Calculated properties

HgZnSTe (R3m) was studied in revTPSS, where its cell volume V (hexagonal axes) equals 323.9 Å³ and its number of formula units Z equals 3.
Within r2SCAN, LiThPt (P-62m) is found to have a cell volume (9 atoms) of 189.9 Å³.
PdInAgCu (P4mm) was studied in MS-PBEl, where its unit cell volume equals 64.95 Å³ and its number of atoms in the cell equals 4.
Os2AlInO8 (P-1) was studied in LDA (remark: doubtful), where its volume of the unit cell equals 126.4 Å³ and its number of formula units Z equals 1.
Within r2SCAN+rVV10, Ag6Be2GaSn2MoTe12 (Fmm2) is found to have a unit-cell volume of 2888 Å³, a number of formula units Z of 4 and a volume per atom of 30.08 Å³.
Sn2PoTe (P4/mmm) was studied in r2SCAN, where its conventional cell volume equals 133.8 Å³ and its number of atoms in the cell equals 4.
Within TM, Cu2In2SnSb (P-4m2) is found to have a unit cell volume of 126.3 Å³ and a number of formula units Z of 1.
Within rigid-ion Morse (force field), Ba2TiSnO6 (P4/mmm) is found to have a unit cell volume of 134.4 Å³ and a number of atoms in the cell of 10.
Pt (Fm-3m) was studied in PBE, where its unit-cell volume equals 62.47 Å³ and its number of atoms in the cell equals 4.
LuZrCN (P4/mmm) was studied in r2SCAN, where its unit cell volume equals 52.76 Å³ and its number of atoms in the cell equals 4.
Within r2SCAN, Rb3AuI2 (Immm) is found to have a volume of the unit cell of 577.0 Å³, a number of atoms in the cell of 12 and a volume per atom of 48.08 Å³.
Within PBEsol, NiSn (Pm-3m) is found to have a unit-cell volume (2 atoms) of 31.43 Å³.
Within r2SCAN, Zr6TiV3Ag2 (I4mm) (remark: doubtful) is found to have a cell volume V of 476.1 Å³ and a number of formula units Z of 2.
GaBAs2 (R3m) was studied in PBEsol, where its volume of the unit cell (hexagonal axes, Z = 3) equals 215.9 Å³.
Nb4NiRu (P2/m) was studied in SevenNet-0 (machine-learned potential) (remark: doubtful: it relaxed to a cell whose proportions differ from the given one's by over 8%), where its unit cell volume (Z = 1) equals 99.18 Å³ and its volume per atom equals 16.53 Å³.
Nb5Cr (Cmmm) was studied in PBEsol, where its volume of the conventional unit cell (12 atoms) equals 197.5 Å³.
Au4In3Sn (Pmm2) was studied in r2SCAN+rVV10, where its unit cell volume (Z = 1) equals 166.5 Å³.
Zn8Ge4Si4P15N (P1) was studied in r2SCANh, where its unit-cell volume equals 598.7 Å³ and its number of formula units Z equals 1.
Within EAM (force field), FeNi5 (Cmmm) is found to have a unit cell volume of 132.2 Å³, a number of atoms in the cell of 12 and a volume per atom of 11.02 Å³.
GaVO4 (Cmcm) was studied in r2SCAN+D3(BJ)-ATM, where its unit cell volume (24 atoms) equals 272.6 Å³.
Within r2SCAN, δ-tantalum(III) nitride is found to have a unit cell volume of 84.97 Å³ and a number of formula units Z of 4.
Within MACE-MPA-0 (machine-learned potential), Rb4ZnCdPbSn (Cm) is found to have a unit-cell volume (16 atoms) of 676.8 Å³ and a volume per atom of 42.30 Å³.
Li2CdSnS4 (Pmn21) was studied in HSEsol, where its unit-cell volume equals 354.9 Å³, its number of atoms in the cell equals 16 and its volume per atom equals 22.18 Å³.
BiAlSe2F4 (P1) was studied in r2SCAN+rVV10, where its unit-cell volume equals 1185 Å³, its number of atoms in the cell equals 64 and its volume per atom equals 18.52 Å³.
OsIrB2 (P-6m2) was studied in r2SCAN, where its unit cell volume (Z = 3) equals 126.1 Å³.
ZnHg3S3Se (R3m) was studied in r2SCAN, where its cell volume V (hexagonal axes, 24 atoms) equals 603.3 Å³ and its volume per atom equals 25.14 Å³.
K3H (Cmcm) was studied in r2SCAN+rVV10, where its unit cell volume equals 1608 Å³ and its number of formula units Z equals 8.
Within PBEsol, Y6InBiC2 (Fm-3m) is found to have a cell volume V (40 atoms) of 915.6 Å³.
Within r2SCAN, calcium difluoride (P4/mmm) is found to have a cell volume (3 atoms) of 40.74 Å³.
TaV3C4 (Pm-3m) was studied in LDA, where its cell volume V (Z = 1) equals 73.86 Å³ and its volume per atom equals 9.233 Å³.
Sr2ZrVO6 (P4/mmm) was studied in PBEsol, where its conventional cell volume equals 127.5 Å³, its number of formula units Z equals 1 and its volume per atom equals 12.75 Å³.
Within r2SCAN, SrCaRu2SiGe (P4mm) is found to have a volume of the conventional unit cell (6 atoms) of 129.5 Å³ and a volume per atom of 21.58 Å³.